r2SCAN gives kagome FeSn (P6/mmm) a net magnetic moment μ of 1.2 Bohr magnetons per atom.
HSE06+D3 predicts that zinc-blende GeSi (No. 216) has a net magnetic moment μ of 0.0 Bohr magnetons per atom.
PBEsol+SOC predicts that Cr2As (P4/nmm) (remark: doubtful) has a net magnetic moment μ of 0.2 Bohr magnetons per atom.
r2SCAN predicts that rock-salt BiSc has a net magnetic moment μ of 0.0 Bohr magnetons per atom.
LDA predicts that L12 Pt3Lu has a net magnetic moment μ of 0.0 Bohr magnetons per atom.
r2SCAN predicts that Sc2CSe (R-3m) has a net magnetic moment μ of 0.0 Bohr magnetons per atom.
r2SCAN predicts that AlMn2YC (No. 63) has a net magnetic moment μ of 0.0 Bohr magnetons per atom.
r2SCAN predicts that Zr2PbBaO6 (No. 44) has a net magnetic moment μ of 0.0 Bohr magnetons per atom.
HISS gives VCdAg2Te4 (No. 121) (uniaxially strained by -1% along [001]) (remark: doubtful: it relaxed to a cell whose proportions differ from the given one's by over 8%) a net magnetic moment μ of 0.1 Bohr magnetons per atom.
r2SCAN gives MnPbLi2Cl6 (No. 2) (↑↑↓ spin order) a net magnetic moment μ of 0.2 Bohr magnetons per atom.
r2SCAN predicts that SrCu4Zn2 (P21/c) has a net magnetic moment μ of 0.0 Bohr magnetons per atom.
r2SCAN gives ZnBiAg2F8 (No. 10) a net magnetic moment μ of 0.1 Bohr magnetons per atom.
r2SCAN gives VOs2Si (No. 225) (remark: the magnetic order is undecided) a net magnetic moment μ of 0.0 Bohr magnetons per atom.
PBEsol gives Fe2Si (No. 164) (uniaxially strained by +1.6% along [0001]) a net magnetic moment μ of 0.7 Bohr magnetons per atom.
r2SCAN predicts that Pt3Rh2V (No. 70) has a net magnetic moment μ of 0.1 Bohr magnetons per atom.
r2SCAN predicts that FeTaHf (No. 107) has a net magnetic moment μ of 0.3 Bohr magnetons per atom.
r2SCAN gives Co2ThB2 (No. 139) a net magnetic moment μ of 0.0 Bohr magnetons per atom.
r2SCAN gives Li14Mg4Cd2ZnSi7Te28 (Cm) a net magnetic moment μ of 0.0 Bohr magnetons per atom.
r2SCAN gives SnPtRh6 (No. 12) a net magnetic moment μ of 0.1 Bohr magnetons per atom.
optB88-vdW predicts that MnAuRhTa (No. 119) has a net magnetic moment μ of 0.0 Bohr magnetons per atom.
r²SCAN+rVV10 gives Cr5S8 (No. 12) (remark: the magnetic order is undecided) a net magnetic moment μ of 0.6 Bohr magnetons per atom.
PBEsol predicts that the (110) surface plane of GdMg3 (No. 225) (7.7 Å thin film) (remark: not the ground state) has a net magnetic moment μ of 1.9 Bohr magnetons per atom.
rVV10 gives PdFeAs (No. 129) a net magnetic moment μ of 0.3 Bohr magnetons per atom.
HSE06 gives KAgO (I4/mmm) a net magnetic moment μ of 0.0 Bohr magnetons per atom.